Calculated properties

| crystal | symmetry | method | calculated least direct gap [eV] |
|---|---|---|---|
| RbEuGeS4 | P21 | HSE06 | 0.88 |